DFT results

Cu2Ga2Pt2Zn [C2/m] by r²SCAN → 46 component of the elastic stiffness tensor in Voigt notation -0.8 GPa
NiGeF6 [R-3] by r²SCAN+U → 15 component of the elastic stiffness tensor in Voigt notation -11.0 GPa
BaO8P2Ta [C2/m] by r²SCAN → 11 component of the elastic stiffness tensor in Voigt notation 80.5 GPa, 12 component of the elastic stiffness tensor in Voigt notation 51.5 GPa, 13 component of the elastic stiffness tensor in Voigt notation 29.2 GPa, 22 component of the elastic stiffness tensor in Voigt notation 150 GPa, 23 component of the elastic stiffness tensor in Voigt notation 85.6 GPa, 33 component of the elastic stiffness tensor in Voigt notation 110 GPa
orthorhombic F3Y by r²SCAN → 11 component of the elastic stiffness tensor in Voigt notation 221 GPa, 12 component of the elastic stiffness tensor in Voigt notation 98.3 GPa, 13 component of the elastic stiffness tensor in Voigt notation 122 GPa, 22 component of the elastic stiffness tensor in Voigt notation 240 GPa, 23 component of the elastic stiffness tensor in Voigt notation 60.8 GPa, 33 component of the elastic stiffness tensor in Voigt notation 141 GPa
C26H26Cd2N4O10 [P-1] by r²SCAN+rVV10 → 24 component of the elastic stiffness tensor in Voigt notation -2.8 GPa, 25 component of the elastic stiffness tensor in Voigt notation 2.3 GPa, 26 component of the elastic stiffness tensor in Voigt notation 0.4 GPa, 34 component of the elastic stiffness tensor in Voigt notation 5.1 GPa, 35 component of the elastic stiffness tensor in Voigt notation 18.6 GPa, 36 component of the elastic stiffness tensor in Voigt notation -0.4 GPa
AlGeMn6 [Pm-3] by r²SCAN → 11 component of the elastic stiffness tensor in Voigt notation 194 GPa, 12 component of the elastic stiffness tensor in Voigt notation 14.6 GPa, 44 component of the elastic stiffness tensor in Voigt notation 50.3 GPa
Ga2Ir4La3 [C2/m] by r²SCAN → 46 component of the elastic stiffness tensor in Voigt notation 2.0 GPa
GaO4V2 [I4_1/amd] by r²SCAN+U → 11 component of the elastic stiffness tensor in Voigt notation 335 GPa, 12 component of the elastic stiffness tensor in Voigt notation 133 GPa, 13 component of the elastic stiffness tensor in Voigt notation 150 GPa, 33 component of the elastic stiffness tensor in Voigt notation 320 GPa, 44 component of the elastic stiffness tensor in Voigt notation 55.6 GPa, 66 component of the elastic stiffness tensor in Voigt notation 69.6 GPa
LaPt2 [Cmcm] by r²SCAN → 44 component of the elastic stiffness tensor in Voigt notation 17.4 GPa, 55 component of the elastic stiffness tensor in Voigt notation 67.6 GPa, 66 component of the elastic stiffness tensor in Voigt notation 31.2 GPa
In3Pd2Sc [Pmc2_1] by r²SCAN → 11 component of the elastic stiffness tensor in Voigt notation 109 GPa, 12 component of the elastic stiffness tensor in Voigt notation 80.5 GPa, 13 component of the elastic stiffness tensor in Voigt notation 93.9 GPa, 22 component of the elastic stiffness tensor in Voigt notation 134 GPa, 23 component of the elastic stiffness tensor in Voigt notation 80.8 GPa, 33 component of the elastic stiffness tensor in Voigt notation 133 GPa
C6H15BaO13P3 [P-1] by r²SCAN+rVV10 → 24 component of the elastic stiffness tensor in Voigt notation -10.4 GPa, 25 component of the elastic stiffness tensor in Voigt notation -0.4 GPa, 26 component of the elastic stiffness tensor in Voigt notation -8.6 GPa, 34 component of the elastic stiffness tensor in Voigt notation -3.1 GPa, 35 component of the elastic stiffness tensor in Voigt notation -3.5 GPa, 36 component of the elastic stiffness tensor in Voigt notation -2.2 GPa
Cl5Pa [C2/c] by r²SCAN+rVV10 → 11 component of the elastic stiffness tensor in Voigt notation 15.4 GPa, 12 component of the elastic stiffness tensor in Voigt notation 4.8 GPa, 13 component of the elastic stiffness tensor in Voigt notation 7.4 GPa, 22 component of the elastic stiffness tensor in Voigt notation 19.2 GPa, 23 component of the elastic stiffness tensor in Voigt notation 7.0 GPa, 33 component of the elastic stiffness tensor in Voigt notation 67.3 GPa
PS5Y6 [C2/m] by r²SCAN → 46 component of the elastic stiffness tensor in Voigt notation 31.2 GPa
Cr7Se8 [C2/m] by r²SCAN → 44 component of the elastic stiffness tensor in Voigt notation 30.2 GPa, 55 component of the elastic stiffness tensor in Voigt notation 28.9 GPa, 66 component of the elastic stiffness tensor in Voigt notation 30.9 GPa, 15 component of the elastic stiffness tensor in Voigt notation -0.8 GPa, 25 component of the elastic stiffness tensor in Voigt notation -3.3 GPa, 35 component of the elastic stiffness tensor in Voigt notation 1.9 GPa
FeN [F-43m] by r²SCAN → 11 component of the elastic stiffness tensor in Voigt notation 225 GPa, 12 component of the elastic stiffness tensor in Voigt notation 140 GPa, 44 component of the elastic stiffness tensor in Voigt notation 77.9 GPa
Tl(HF)2(AsF6)F2 [P21/c] by r²SCAN+rVV10 → 44 component of the elastic stiffness tensor in Voigt notation 5.2 GPa, 55 component of the elastic stiffness tensor in Voigt notation 14.5 GPa, 66 component of the elastic stiffness tensor in Voigt notation 28.2 GPa, 15 component of the elastic stiffness tensor in Voigt notation 0.5 GPa, 25 component of the elastic stiffness tensor in Voigt notation 0.9 GPa, 35 component of the elastic stiffness tensor in Voigt notation 7.6 GPa
Sc3Cu4Ge4 [Immm] by r²SCAN → 44 component of the elastic stiffness tensor in Voigt notation 63.3 GPa, 55 component of the elastic stiffness tensor in Voigt notation 66.3 GPa, 66 component of the elastic stiffness tensor in Voigt notation 89.3 GPa
NaClO4·2H2O [P-1] by r²SCAN+rVV10 → 45 component of the elastic stiffness tensor in Voigt notation 1.2 GPa, 46 component of the elastic stiffness tensor in Voigt notation -3.1 GPa, 56 component of the elastic stiffness tensor in Voigt notation 0.5 GPa
AuSe3Y4 [Cmmm] by r²SCAN → 44 component of the elastic stiffness tensor in Voigt notation 23.6 GPa, 55 component of the elastic stiffness tensor in Voigt notation 64.9 GPa, 66 component of the elastic stiffness tensor in Voigt notation 26.2 GPa
CaGe2Pd5 [Immm] by r²SCAN → 11 component of the elastic stiffness tensor in Voigt notation 146 GPa, 12 component of the elastic stiffness tensor in Voigt notation 93.2 GPa, 13 component of the elastic stiffness tensor in Voigt notation 95.8 GPa, 22 component of the elastic stiffness tensor in Voigt notation 225 GPa, 23 component of the elastic stiffness tensor in Voigt notation 106 GPa, 33 component of the elastic stiffness tensor in Voigt notation 159 GPa
Ba2MgF6 [P-3m1] by r²SCAN → 11 component of the elastic stiffness tensor in Voigt notation 133 GPa, 12 component of the elastic stiffness tensor in Voigt notation 47.0 GPa, 13 component of the elastic stiffness tensor in Voigt notation 56.9 GPa, 33 component of the elastic stiffness tensor in Voigt notation 126 GPa, 44 component of the elastic stiffness tensor in Voigt notation 39.7 GPa, 14 component of the elastic stiffness tensor in Voigt notation -7.0 GPa
Ga4NiRuY2 [Amm2] by r²SCAN → 44 component of the elastic stiffness tensor in Voigt notation 16.8 GPa, 55 component of the elastic stiffness tensor in Voigt notation 48.3 GPa, 66 component of the elastic stiffness tensor in Voigt notation 85.2 GPa
B4BiGa3O12 [R32] by r²SCAN → 11 component of the elastic stiffness tensor in Voigt notation 364 GPa, 12 component of the elastic stiffness tensor in Voigt notation 205 GPa, 13 component of the elastic stiffness tensor in Voigt notation 112 GPa, 33 component of the elastic stiffness tensor in Voigt notation 231 GPa, 44 component of the elastic stiffness tensor in Voigt notation 59.6 GPa, 14 component of the elastic stiffness tensor in Voigt notation 14.0 GPa
CrN [I4/m] by r²SCAN → 16 component of the elastic stiffness tensor in Voigt notation 7.4 GPa